DFT results

B3LYP gives Sm-211 (BaSm2CuO5) (remark: in its own antiferromagnetic order; 4f moments left out) a total magnetic moment of 0.00 μB per formula unit. r2SCAN gives CsPdF6 (R-3m) a net moment of 1.00 μB/formula unit. PBEsol predicts that CoNi4 (I4/m) has a magnetic moment per formula unit of 4.17 μB. r2SCAN gives PtCuAs4 (P2_1/c) a magnetic moment of 0.00 μB/formula unit.